r2SCAN+U run on Ba2NiRhO6 (Fm-3m) finished: volume of the unit cell (Z = 4) = 517.2 Å³
DFT (r2SCAN) run on Ti2Ga2N (R-3m) finished: conventional cell volume (hexagonal axes) = 628.2 Å³, number of formula units Z = 9
PET-OMAD-S (machine-learned potential) run on rhombohedral Br3LiSn (R3c, rhombohedral) finished: volume of the unit cell (hexagonal axes) = 850.1 Å³, number of formula units Z = 6, volume per atom = 28.34 Å³
TM run on trigonal CuMg6Pd2 (P-3m1, trigonal) finished: cell volume (9 atoms) = 153.6 Å³
DFT (r2SCAN) run on hexagonal AlBO4Rb2 (P-6, hexagonal) finished: cell volume V (Z = 3) = 440.4 Å³
DFT (PBEsol) run on Ba4SiGeO8 (Pm) finished: unit-cell volume (14 atoms) = 241.3 Å³
DFT (r2SCAN) run on BaGaSi5 (Pnma) finished: unit-cell volume (Z = 4) = 581.0 Å³
PET-OMAD-S (machine-learned potential) run on rocksalt CTi finished: conventional cell volume (Z = 4) = 79.13 Å³, volume per atom = 9.891 Å³
DFT (r2SCAN) run on monoclinic BaBiF7Sn (P21, monoclinic) finished: volume of the conventional unit cell = 332.4 Å³, number of formula units Z = 2, volume per atom = 16.62 Å³
WC run on tetragonal SSr2Te (P4/mmm, tetragonal) finished: cell volume = 127.2 Å³, number of formula units Z = 1
DFT (PBEsol) run on hexagonal diamond Si finished: conventional cell volume (4 atoms) = 81.07 Å³, volume per atom = 20.27 Å³
PET-OMat-S (machine-learned potential) run on PtAu2Hg (Cmm2) finished: volume of the conventional unit cell = 145.2 Å³, number of atoms in the cell = 8
rVV10 run on MgVI4 (R-3m) finished: volume of the unit cell (hexagonal axes, 18 atoms) = 603.6 Å³
r2SCAN+rVV10 run on cubic Br3IrLa3 (I4132, cubic) finished: volume of the conventional unit cell = 1780 Å³, number of formula units Z = 8
BEEF-vdW run on tetragonal AlAs2Ga2P (I-4m2, tetragonal) finished: cell volume (Z = 2) = 274.8 Å³
DFT (r2SCAN) run on Sc2AlSi2 (C2/m) finished: unit-cell volume = 351.2 Å³, number of formula units Z = 4
PET-OMAD-S (machine-learned potential) run on monoclinic Cd3STe4Zn2 (Cm, monoclinic) finished: cell volume V = 590.7 Å³, number of formula units Z = 2, volume per atom = 29.53 Å³
DFT (r2SCAN) run on orthorhombic B3BaC3FGd (Cmce, orthorhombic) finished: cell volume (72 atoms) = 884.9 Å³, volume per atom = 12.29 Å³
DFT (r2SCAN) run on rhombohedral ordered HgS0.4Se0.6 (R3m, rhombohedral) finished: volume of the unit cell (hexagonal axes) = 843.4 Å³, number of atoms in the cell = 30
AM05 run on B4 OZn finished: conventional cell volume = 47.69 Å³, number of formula units Z = 2
DFT (r2SCAN) run on monoclinic P4Ru finished: volume of the unit cell = 154.9 Å³, number of atoms in the cell = 10
DFT (r2SCAN) run on Rb3Fe2GaO6 (P21) finished: unit-cell volume (48 atoms) = 807.8 Å³
PET-MAD-S 1.6 (machine-learned potential) run on AlInGaBSbAs3 (Pm) finished: volume of the unit cell (8 atoms) = 183.2 Å³
DFT (PBEsol) run on In3GaBP2As3 (C2) (remark: doubtful: it relaxed to a cell whose proportions differ from the given one's by over 8%) finished: unit cell volume = 902.8 Å³, number of formula units Z = 4